Computed values

Compound; Space group; Functional; Result
GeNi2Si; Pmn2_1; DFT (LDA); "unit-cell volume 97.04 Å³; number of formula units Z 2"
Ba4PtSi3; Pmm2; DFT-r2SCAN; unit cell volume (8 atoms) 253.6 Å³
ordered CoSi0.5Ge0.5; P2_1; PET-OMat-S (machine-learned potential); "unit cell volume (8 atoms) 93.35 Å³; volume per atom 11.67 Å³"
AgCuNi8; P4/m; MACE-MPA-0 (machine-learned potential); "conventional cell volume 116.8 Å³; number of formula units Z 1"